{"compound": "Nb₄Ni", "space_group": "C2/m, #12", "method": "MACE-MPA-0 (machine-learned potential)", "unit cell volume (10 atoms) [Å³]": 168.6}
{"compound": "HfO₃SZr", "space_group": "P2₁/c, #14", "method": "DFT-r2SCAN", "unit cell volume [Å³]": 305.0, "number of formula units Z": 4, "volume per atom [Å³]": 12.71}
{"compound": "LiMgN", "space_group": "Pnma, #62", "method": "PET-MAD-S 1.6 (machine-learned potential)", "unit cell volume (Z = 4) [Å³]": 122.9}
{"compound": "WMoTe4", "space_group": "P-6m2", "method": "rev-vdW-DF2", "unit cell volume (6 atoms) [Å³]": 152.5, "volume per atom [Å³]": 25.41}
{"compound": "Mg2MnWO6", "space_group": "P21/c", "method": "r²SCAN+U", "unit cell volume [Å³]": 214.0, "number of atoms in the cell": 20, "volume per atom [Å³]": 10.70}
{"compound": "CeS", "space_group": "Fm-3m, #225", "method": "revPBE", "unit cell volume (8 atoms) [Å³]": 189.1}
{"compound": "AuPt₃Zn₄", "space_group": "I4/mmm, #139", "method": "DFT-r2SCAN", "unit cell volume (Z = 2) [Å³]": 231.4, "volume per atom [Å³]": 14.46}
{"compound": "face-centered cubic Nb", "method": "DFT-r2SCAN", "unit cell volume [Å³]": 74.73, "number of atoms in the cell": 4}